According to DFT (r2SCAN), C<sub>6</sub>Cs<sub>2</sub>KN<sub>6</sub>Rh (P2<sub>1</sub>/c, monoclinic) has an elastic stiffness C11 of 19.7 GPa, an elastic stiffness C12 of 16.0 GPa, an elastic stiffness C13 of 10.7 GPa, an elastic stiffness C22 of 28.3 GPa, an elastic stiffness C23 of 10.3 GPa and an elastic stiffness C33 of 24.7 GPa. At the DFT (r2SCAN) level, La4Ru2Au (Cc) shows an Au 5d PDOS per atom integrated over occupied states of 9.6 and an occupied Au 5d band center relative to the Fermi level of -4.96 eV. At the LDA (VWN) level, Co<sub>3</sub>NbSi<sub>4</sub> (R3, rhombohedral) shows a density of states N(E) averaged over approximately E<sub>F</sub> ± 0.2 eV of 0.836 states/eV per atom. According to r2SCAN+rVV10, RbAc2I7 (Cmmm) has an E<sub>hull</sub> of 131 meV per atom, an atomization energy per atom of 3.57 eV/atom, a crystallographic density D<sub>x</sub> of 4.42 g cm⁻³ and a ΔE<sub>f</sub> with SOC of -1.683 eV/atom.